DFT results

Cu3Al2(SeO3)6 (space group P21/c) | DFT (r2SCAN) | enthalpy of formation -1.23 eV per atom